Calculated properties

Crystal	Space group	Theory	Electric field gradient Vzz at Ga [×10²¹ V/m²]	Ga quadrupolar asymmetry parameter ηQ	Absolute value of the nuclear quadrupole coupling constant of gallium [MHz]	Ga NQR frequency ν_NQR (highest line) [MHz]	Electric field gradient Vzz at Bi [×10²¹ V/m²]	Bi quadrupolar asymmetry parameter ηQ
Bi2GaPd8	C2/m	r2SCAN	-3.80	0.36	15.7	8.02	-13.7	0.41